{"formula": "Heusler AlNi2Ta", "xc": "r²SCAN+rVV10", "mean density of states in a window of roughly ±0.2 eV centred on EF [states/eV per atom]": 0.540, "mean magnitude of the group velocity on the Fermi surface [10⁵ m/s]": 3.899}
{"formula": "SrAg5Cd", "sg": "I-4m2", "xc": "MS-B86bl", "mean density of states in a window of roughly ±0.2 eV centred on EF [states/eV per atom]": 0.395}